According to PBEsol, MnFe8Pt3Pd4 (space group P4mm) has a volume of the conventional unit cell (16 atoms) of 210.6 Å³.

At the PET-OMat-S (machine-learned potential) level, GaAl2Bi3 (space group Imm2) shows a conventional cell volume (12 atoms) of 404.6 Å³.

At the PET-OMAD-S+D3(BJ) (machine-learned potential) level, indium sulfide (InS) (space group P6$_3$/mmc) shows a conventional cell volume of 197.6 Å³ and a number of formula units Z of 4.

According to HSE06+D3, LuOCl (space group Pmmn) has a volume of the conventional unit cell of 121.1 Å³, a number of atoms in the cell of 6 and a volume per atom of 20.18 Å³.

According to r2SCAN+rVV10, Ag2Cl6F (space group C2/c) has a unit cell volume (36 atoms) of 892.4 Å³.

At the PBE level, NbTiCSi (space group R3m) shows a volume of the conventional unit cell (hexagonal axes, 12 atoms) of 165.2 Å³ and a volume per atom of 13.77 Å³.

At the r2SCAN+U level, sodium cerium vanadium fluoride (Na$_2$CeVF$_8$) (space group P2/m) shows a unit cell volume of 161.3 Å³, a number of atoms in the cell of 12 and a volume per atom of 13.44 Å³.

According to Stillinger-Weber (force field), ZnCd$_2$S$_2$Se (space group Imm2) has a unit cell volume of 289.2 Å³ and a number of atoms in the cell of 12.

According to HSE12, the Ca-Zn-Ga compound CaZnGa$_3$ (space group I$\bar{4}$m2) has a unit cell volume (Z = 2) of 194.8 Å³ and a volume per atom of 19.48 Å³.

At the r2SCAN+D3(BJ) level, rubidium zirconium chloride (Rb$_2$ZrCl$_6$) (space group R$\bar{3}$) shows a cell volume (hexagonal axes) of 769.7 Å³ and a number of formula units Z of 3.

At the PBE+U level, nickel thallium oxide (NiTl$_2$O$_4$) (space group Pnma) shows a unit-cell volume (Z = 4) of 428.7 Å³.

At the Stillinger-Weber (force field) level, CdHgZn3S3Te2 (space group Cm) shows a unit cell volume of 499.1 Å³, a number of formula units Z of 2 and a volume per atom of 24.96 Å³.

At the PBEsol level, Cu2NCl (space group C2) shows a unit cell volume of 113.4 Å³ and a number of formula units Z of 2.

At the PBE level, Al$_6$InPAs$_6$ (space group Imm2) shows a volume of the conventional unit cell of 669.4 Å³ and a number of formula units Z of 2.

At the PET-OMat-S (machine-learned potential) level, Cu$_2$MgSiS$_4$ (space group I$\bar{4}$2m) shows a cell volume V of 302.9 Å³ and a number of formula units Z of 2.

According to PET-OMat-S (machine-learned potential), Cd$_3$SbI$_3$ (space group Pm$\bar{3}$m) has a conventional cell volume (7 atoms) of 237.7 Å³ and a volume per atom of 33.95 Å³.